{"compound": "orthorhombic Co3B", "space_group": "Pnma", "method": "r2SCAN", "net moment [μB per formula unit]": 4.18}